Computed values

compound  space group  system  theory  remark  result
InNi$_2$Sr$_2$  Immm  -  r2SCAN meta-GGA  -  hyperbolic window width 0.00 eV; average interband ε₂ between 800 and 2500 nm 28
PrKP$_4$O$_{12}$  C2/c  -  r2SCAN meta-GGA  -  conduction-band density-of-states effective mass 0.53 m0; electron effective density of states (Nc) at 300 K 9.6e+18 per cm³; energy offset of the second conduction band from the first 0.21 eV; m$_h$* 6.5 m0; hole DOS effective mass 8.5 m0; effective density of states at the valence band edge at 300 K 6.2e+20 per cm³
MgCo3MnO8  C2  -  r2SCAN+U  -  energy above the convex hull 79 meV/atom; mass density 4.80 g/cc
ZnCuCdAu  F$\bar{4}$3m  -  HSE06 hybrid DFT  doubtful: it includes the strain energy of another functional's geometry  enthalpy of formation -0.12 eV/atom
Zn$_3$Cu$_{13}$  P$\bar{6}$m2  -  r2SCAN meta-GGA  -  plasma frequency ω$_p$ 7.65 eV; root-mean-square Fermi velocity 9.91 ×10⁵ m/s; product of resistivity and mean free path 8.69 ×10⁻¹⁶ Ω m²; minimum unscreened plasma frequency 7.55 eV; highest plasma frequency ω$_p$ in any direction 7.86 eV; ρ$_{0λ}$ along the best axis 8.37 ×10⁻¹⁶ Ω m²
α-WCl$_6$  -  pressurized to 8 GPa  PET-OMAD-S+D3(BJ) (machine-learned potential)  -  lowest Γ-point phonon frequency excluding acoustic modes (imaginary reported as negative) 114.4 1/cm
Al$_2$Cu$_3$Ti  P6$_3$/mmc  -  r2SCAN meta-GGA  -  C11 248 GPa; C12 116 GPa; C13 74.6 GPa; C33 231 GPa; C44 60.6 GPa
Mo$_2$InRbO$_8$  Pnma  -  r2SCAN meta-GGA  -  average Bader charge of Rb 0.90 e; average Bader charge of In 2.11 e; average Bader charge of Mo 2.73 e; average Bader charge of O -1.06 e